Computed values

Task: estimate the DFT (PBEsol) result for γ-Cu5Zn8.
Answer: unit-cell volume 658.8 Å³ and number of atoms in the cell 52

Task: estimate the r2SCAN meta-GGA result for tetragonal N5Ti8 [P-4m2].
Answer: unit-cell volume (Z = 1) 150.7 Å³

Q: What does BLYP give for tetragonal Al2TaTi [P4/mmm]?
A: The unit-cell volume (Z = 1) is 68.23 Å³ and the volume per atom is 17.06 Å³.

Task: estimate the r2SCAN+rVV10 result for monoclinic Ge2RbTe3Tl [C2].
Answer: unit-cell volume (Z = 2) 538.7 Å³

Task: estimate the MACE-MPA-0 (machine-learned potential) result for tetragonal Ba2HfO6Ta [P4/mmm].
Answer: unit-cell volume 145.3 Å³ and number of atoms in the cell 10

Q: What does DFT (PBE) give for trigonal Al2Cl9Ga [P-3m1]?
A: The unit-cell volume (Z = 1) is 317.0 Å³.

Q: What does DFT-LDA give for Ni3Sn-type Pt3U?
A: The unit-cell volume is 135.5 Å³ and the number of formula units Z is 2.

Q: What does B3LYP give for cubic LaLiNiSi [F-43m]?
A: The unit-cell volume (Z = 4) is 284.2 Å³ and the volume per atom is 17.76 Å³.

Q: What does rev-vdW-DF2 give for Au2AgIn [Pmm2]?
A: The unit-cell volume is 74.49 Å³ and the number of atoms in the cell is 4.

Q: What does DFT (PBE) give for orthorhombic Ge3Ni2Pt4 [Amm2]?
A: The unit-cell volume (Z = 2) is 268.6 Å³.

Q: What does r2SCAN meta-GGA give for tetragonal Ba2In4SnZn3 [P-4m2]?
A: The unit-cell volume (Z = 1) is 266.9 Å³.

Q: What does r2SCAN+D3(BJ) give for triclinic Br4Cl2IrLi2 [P-1]?
A: The unit-cell volume is 205.0 Å³ and the number of atoms in the cell is 9.

Q: What does DFT (PBE) give for hexagonal La2O2S [P-3m1]?
A: The unit-cell volume is 99.93 Å³ and the number of formula units Z is 1.

Task: estimate the r2SCAN+rVV10 result for rhombohedral AmAt3 [R-3].
Answer: unit-cell volume (hexagonal axes) 1114 Å³ and number of atoms in the cell 24

Task: estimate the r2SCAN meta-GGA result for rhombohedral N2SrZr [R-3m].
Answer: unit-cell volume (hexagonal axes) 175.4 Å³, number of formula units Z 3 and volume per atom 14.62 Å³

Q: What does r2SCAN meta-GGA give for monoclinic ClCu2O2 [P2_1/m]?
A: The unit-cell volume (Z = 2) is 156.6 Å³.